Simulation summary

With PBE+D3(BJ), we obtain for a freestanding sheet of aluminum chloride (C2/m) (3 layers thick) an energy of cleavage of 0.2 J/m².
With PBE+D3(BJ), we obtain for a freestanding sheet of gallium(II) sulfide (P6<sub>3</sub>mc) (1L) an energy of cleavage of 0.3 J/m².
Calculations on a sheet of 3R-NbS2 (R3m) (2 layers) with r2SCAN+D3(BJ) yield an energy of cleavage of 0.5 J/m².
Calculations on a freestanding sheet of HfSSe (P-3m1) (1L) with PBE+D3(BJ) yield an energy of cleavage of 0.4 J/m².
With MACE-MPA-0+D3(BJ) (machine-learned potential), we obtain for a two-dimensional (2D) nanosheet of ReVS3Te (Pmn21) (2 monolayers) an energy of cleavage of 0.6 J/m².
Calculations on a freestanding sheet of arsenic trioxide (Fdd2) (3 layers thick) with PBE+D2 yield an energy of cleavage of 0.2 J/m².
Calculations on a freestanding sheet of InGaS<sub>2</sub> (R3m) (1L) with SevenNet-0+D3(BJ) (machine-learned potential) yield an energy of cleavage of 0.3 J/m².
Calculations on a sheet of MoTe2 (P21/m) (2 layers) with PBE+D3(BJ) yield an energy of cleavage of 0.6 J/m².
Calculations on a sheet of W2SSe3 (C2/m) (2 layers) with r2SCAN+D3(BJ) yield an energy of cleavage of 0.5 J/m².
With LDA (VWN), we obtain for a freestanding sheet of ScSbSTe<sub>2</sub> (R3m) (2 layers thick) (remark: doubtful: it includes the strain energy of another functional's geometry) an energy of cleavage of 0.6 J/m².
Calculations on a freestanding sheet of In<sub>5</sub>GaSe<sub>6</sub> (Cm) (1L) with PBE+D3(BJ) yield an energy of cleavage of 0.3 J/m².
Calculations on a freestanding sheet of TiSn<sub>2</sub>Se<sub>6</sub> (C2/m) (2 layers thick) with PBE+D3(BJ) yield an energy of cleavage of 0.4 J/m².
With BLYP+D3, we obtain for a freestanding sheet of In<sub>2</sub>SeS (R3m) (4 layers thick) an energy of cleavage of 0.5 J/m².
With PET-OMat-S+D3(BJ) (machine-learned potential), we obtain for a sheet of HfZrS3Se (Cm) (2 layers) an energy of cleavage of 0.4 J/m².
Calculations on a freestanding sheet of WSSe (P-3m1) (3 layers thick) with PBE+D3(BJ) yield an energy of cleavage of 0.6 J/m².
With PBE+D3(BJ), we obtain for a freestanding sheet of Na<sub>2</sub>H<sub>6</sub>SnO<sub>6</sub> (R-3) (1L) an energy of cleavage of 0.5 J/m².
Calculations on a freestanding sheet of MgSn<sub>2</sub>O<sub>3</sub> (Cmc2<sub>1</sub>) (1L) with SevenNet-l3i5+D3(BJ) (machine-learned potential) yield an energy of cleavage of 0.4 J/m².
Calculations on a freestanding sheet of NbSSe (R3m) (4 layers thick) with PBE+D3(BJ) yield an energy of cleavage of 0.6 J/m².
With rev-vdW-DF2, we obtain for a freestanding sheet of Sc<sub>2</sub>Ge<sub>2</sub>S<sub>5</sub> (P-3m1) (1L) an energy of cleavage of 0.3 J/m².
Calculations on a sheet of 1T-SnSe2 (P-3m1) (4 layers) with PBE+D3(BJ) yield an energy of cleavage of 0.4 J/m².
With PBE+D3(BJ), we obtain for a sheet of Hf2ZrSe6 (R-3) (2 layers) an energy of cleavage of 0.5 J/m².
Calculations on a sheet of O1-CoO2 (P-3m1) (3 layers) with PBE+D3(BJ) yield an energy of cleavage of 0.3 J/m².
Calculations on a freestanding sheet of WMoS<sub>3</sub>Se (Cm) (1L) with PBE+D3(BJ) yield an energy of cleavage of 0.6 J/m².
Calculations on a freestanding sheet of MoSeTe (C2/m) (2 layers thick) with rev-vdW-DF2 yield an energy of cleavage of 0.4 J/m².